PET-MAD-S 1.6 (machine-learned potential) run on YCuIn3 (Fmm2) finished: cell volume per atom = 22.6 Å³/atom
GAM run on MoIrCo5Al (Amm2), -1.5% biaxial strain in the (100) plane finished: cell volume per atom = 11.6 Å³/atom